[DFT (PBEsol)] tetragonal yttrium dicarbide (I4/mmm), uniaxial strain ε = -2% along [001]: unit cell dimension a = 3.630 angstrom, lattice parameter c = 6.026 angstrom, density = 4.723 g/cm3, mean nearest-neighbour (NN) spacing = 1.651 angstrom, shortest center-to-vertex distance in the C coordination polyhedron = 1.294 angstrom, maximum first-shell C–neighbour separation r_max = 1.294 angstrom; vs measured: unstrained YC2 (I4/mmm): density 4.58 g/cm³ (X-ray density); unstrained YC2 (tetragonal, CaC2 type, I4/mmm): a = 3.66, c = 6.169 Å
[r2SCAN meta-GGA] monoclinic LiLu(CN₂)₂ (C2/m): mean atomic volume = 12 Å^3/atom